DFT results

## Ca2Ti3O8 (C2/m), Ti on Ca's site
r²SCAN with HSE06 band edges results
remark: further charges may be stable
emission FWHM at 300 K for electron capture in charge state +3: 0.82 eV

## LiCuCO₃ (P2₁/c), Li self-interstitial (Liᵢ), in the growth limit that most favours this defect
r²SCAN with HSE06 band edges results
remark: further charges may be stable
formation energy with the Fermi level at midgap: 2.50 eV

## RbK₂P (Fm-3m)
r²SCAN+rVV10 results
energy spacing of the two uppermost valence bands: 0.00 eV

## KGaO₂ (Pna2₁)
r2SCAN results
ε∞: 2.93
lowest optical phonon frequency at Γ: 62 cm^-1
highest zone-centre vibrational frequency including the LO shift: 789 cm^-1
mean polar phonon frequency: 145 cm^-1

## HfS2 (Fd-3m), Al on Hf's site
r²SCAN with HSE06 band edges results
charge-state transition level (1+/1-) referenced to the VBM: 0.31 eV
charge-state transition level (1+/1-) under the CBM: 1.12 eV

## KSr₂USe₅ (Immm)
r²SCAN+rVV10 results
magnetization M: 0.00 Bohr magnetons per atom

## C₆H₁₀Cu₂N₂₀ (P2₁/c)
r²SCAN+rVV10 shifted to the HSE06 gap results
calculated absorption threshold measured from the band-gap energy: 0.00 eV
absorption threshold for vertical transitions at α = 10 μm⁻¹: 2.98 eV
linear absorption coefficient (direct transitions, 589 nm): 0.00 per μm
limiting efficiency of a 0.5-micrometre-thick solar cell based on the direct absorption spectrum: 9.4 %

## Ba₂PdO₃ (Immm), holes in the valence band
HSE06 + spin-orbit coupling results
S (600 K, doping 1e+18 cm⁻³): 692 μV/K
S (600 K, doping 1e+19 cm⁻³): 494 μV/K
S (600 K, doping 1e+20 cm⁻³): 296 μV/K
S (600 K, doping 1e+21 cm⁻³): 116 μV/K

## Mg₂Pt₃Zn (P-3m1)
r2SCAN results
calculated energy gap including spin-orbit interaction: 0.00 eV

## CuAl₃P₂Te₂ (P-4m2)
r2SCAN results
magnetization M: 0.00 Bohr magnetons per atom

## Ge2As2Se5 (P-3m1)
r²SCAN+rVV10 results
average atomic basin volume of germanium from Bader analysis: 17.2 Å^3
average atomic basin volume of arsenic from Bader analysis: 18.0 Å^3
average atomic basin volume of selenium from Bader analysis: 26.5 Å^3

## ScCoBC (P4/nmm)
r2SCAN results
EFG Vzz (Sc): 1.57 ×10²¹ V/m²
quadrupole asymmetry parameter for scandium: 0.00
magnitude of CQ(Sc): 8.35 MHz
highest pure quadrupole resonance frequency of scandium: 1.79 MHz
EFG Vzz (Co): -1.59 ×10²¹ V/m²
quadrupole asymmetry parameter for cobalt: 0.00

## pyrite-type PbO₂
r²SCAN + spin-orbit coupling results
remark: The undoped crystal's own electrons and holes change the coefficient by 10 μV/K or more up to 10²¹ per cm³ at 300 K, up to 10²¹ at 600 K and up to 10²¹ at 900 K, and the second set's often at heavier doping and lower temperature too. Those values, of which some even have their sign reversed, hang on the overlap, and on giving electrons and holes the same relaxation time. r2SCAN can close a real gap. HSE06 gives these bands no gap
300 K conductivity-to-relaxation-time ratio (undoped): 5.1 ×10¹⁸ per Ω m s
600 K conductivity-to-relaxation-time ratio (undoped): 10 ×10¹⁸ per Ω m s
900 K conductivity-to-relaxation-time ratio (undoped): 16 ×10¹⁸ per Ω m s

## CaSnO₃ (Pnma), Al on the Sn site (Al_Sn)
r²SCAN with HSE06 band edges results
charge-state transition level (0/1-) referenced to the VBM: 1.32 eV
charge-state transition level (0/1-) under the CBM: 2.86 eV

## CrRuZn2 (P4mm)
r2SCAN results
volume scaling exponent of the magnetic moment: 1.72
bulk modulus −V(∂P/∂V): 145 GPa

## β-Al0.25In0.25Ga1.5O3/β-Al0.5In0.25Ga1.25O3 on β-Ga2O3(010)
a dielectric-dependent hybrid + spin-orbit coupling results
conduction band offset Ec(β-Al₀.₅In₀.₂₅Ga₁.₂₅O₃) − Ec(β-Al₀.₂₅In₀.₂₅Ga₁.₅O₃): 0.234 eV
calculated band gap of β-Al₀.₂₅In₀.₂₅Ga₁.₅O₃: 5.016 eV
calculated band gap of β-Al₀.₅In₀.₂₅Ga₁.₂₅O₃: 5.172 eV

## ZnAl₂O₄(100)/MgS(100) heterojunction
r²SCAN+rVV10 with HSE06 band edges results
valence band offset Ev(ZnAl₂O₄) − Ev(MgS): -1.91 eV

## AgCu₂PSe₄ (I-42m)
HSE06 results
calculated band gap Eg: 1.25 eV

## Ba2LuBiO6 (Fm-3m)
r²SCAN shifted to the HSE06 gap results
absorption threshold for vertical transitions at α = 10 μm⁻¹: 4.20 eV
linear absorption coefficient (direct transitions, 589 nm): 0.00 per μm
limiting efficiency of a 0.5-micrometre-thick solar cell based on the direct absorption spectrum: 0.9 %

## Y₃Sb₅O₁₂ (I-43m)
r2SCAN results
εs: 18.0

## YScGaN₃ (Imm2), at 2.5 gigapascals
r2SCAN results
calculated band gap Eg: 1.34 eV

## ZrO2 (P42/nmc), at 20 GPa
PET-OMAD-S (machine-learned potential) results
Hill shear modulus: 123.1 GPa
Young's modulus E in the Hill approximation: 323.2 GPa
stiffness matrix element C11: 484.9 GPa
stiffness matrix element C12: 297.6 GPa
stiffness matrix element C13: 139.8 GPa
stiffness matrix element C33: 486.2 GPa
measured: ZrO2 (P42/nmc) at ambient pressure: Young's modulus 205 GPa (298 K, partially stabilised with 3 mol% Y2O3); ZrO2 (monoclinic, P21/c) at ambient pressure: shear modulus 96.5 GPa

## BaNi4O8 (R-3m)
r²SCAN+U results
∂Pa/∂T at constant strain at 300 K: 1.9 MPa/K
b-axis thermal pressure coefficient at 300 K: 1.9 MPa/K
thermal pressure coefficient along the c axis at 300 K: 1.4 MPa/K

## HfRu₃C (Pm-3m), (110) biaxial strain, ε = -0.8%
PBEsol results
calculated band gap Eg: 0.00 eV

## Sc12Ni6Ga (Im-3)
r2SCAN results
μ_0M_s: 0.071 T
spin polarization of the density of states at the Fermi level: -28 %

## Cu₂CdSnTe₂Se₂ (Fmm2), holes in the valence band
r²SCAN + spin-orbit coupling results
remark: The undoped crystal's own electrons and holes change the coefficient by 10 μV/K or more up to 10¹⁹ per cm³ at 300 K, up to 10²⁰ at 600 K and up to 10²⁰ at 900 K, and the second set's often at heavier doping and lower temperature too. Those values, of which some even have their sign reversed, hang on the overlap, and on giving electrons and holes the same relaxation time. r2SCAN can close a real gap. HSE06 gives these bands a gap of 0.39 eV
maximum PF/τ at 300 K: 7.2 ×10¹⁰ W/(m K² s)
maximum PF/τ at 600 K: 27 ×10¹⁰ W/(m K² s)
maximum PF/τ at 900 K: 49 ×10¹⁰ W/(m K² s)

## KTl2InCl6 (R-3)
r²SCAN+rVV10 results
energy spacing of the two uppermost valence bands: 0.10 eV

## Sc₃HfRu₄ (R-3m)
r2SCAN results
EFG Vzz (Hf): 0.61 ×10²¹ V/m²
quadrupole asymmetry parameter for hafnium: 0.00
magnitude of CQ(Hf): 49.4 MHz
highest pure quadrupole resonance frequency of hafnium: 10.6 MHz

## Cs₂RbCdF₅ (Immm)
HSE06 results
calculated smallest direct band-gap energy Eg,dir: 6.37 eV
calculated energy gap including spin-orbit interaction: 6.16 eV

## Cs₃Cr₂Cl₉(10-11) surface (P6₃/mmc), Cl termination above Cs, from the bulk band edges
HSE06 results
surface ionization potential (IP): 7.31 eV

## Hg2Mg3SSe4 (R3m), +2.4% uniaxial strain along [0001]
PET-MAD-S 1.6 (machine-learned potential) results
cell volume per atom: 27.3 Å3/atom

## HoS(100)/SrBi₂Ta₂O₉(100) interface
r²SCAN+rVV10 results
remark: this method failed a lab check: work of separation
ideal work of separation (W_sep): 2.71 J m⁻²